Q: What does r2SCAN give for SiGe(100) contacted by Sc5Si3?
A: The interface energy is 0.60 J/m².

Task: estimate the r2SCAN result for α-Ga2O3(11-20) contacted by Ca2In.
Answer: interface energy -4.48 J/m²

Task: estimate the r2SCAN result for 3C-SiC(100) contacted by CoSi2.
Answer: interface energy 2.08 J/m²

Q: What does r2SCAN give for YAs on β-Ga2O3(-201)?
A: The interface energy is -0.59 J/m².

Q: What does r2SCAN give for AlSb(110) contacted by HfB2?
A: The interface energy is 2.17 J/m².

Task: estimate the r2SCAN result for Si(110) contacted by HfOs.
Answer: interface energy 1.08 J/m²

Q: What does r2SCAN give for Si(110) contacted by RhSn?
A: The interface energy is 0.18 J/m².

Q: What does r2SCAN give for Si(110) contacted by IrSi, with P segregated at the interface?
A: The interface energy is 0.92 J/m².